Computed values

With r²SCAN, we obtain for HfZrSi2O8 (I-4m2) a largest shear thickness coupling k2 of 0.0 %, a largest clamped film e31f of 0.03 C/m² and a largest harvesting figure of 0.01 GPa.
Calculations on SrAg2SnSe4 (I222) with r2SCAN+rVV10 and r2SCAN yield a largest shear thickness coupling k2 of 0.3 %, a largest clamped film e31f of 0.16 C/m² and a largest harvesting figure of 0.23 GPa.
Calculations on YBi3Cr4O12 (Pm) with r2SCAN+U and HSE06 yield a largest shear thickness coupling k2 of 1.2 %, a largest clamped film e31f of 0.93 C/m² and a largest harvesting figure of 1.9 GPa.
With r²SCAN, we obtain for Ca4BiAsO (I4mm) a largest shear thickness coupling k2 of 1.8 %, a largest clamped film e31f of 0.26 C/m² and a largest harvesting figure of 0.42 GPa.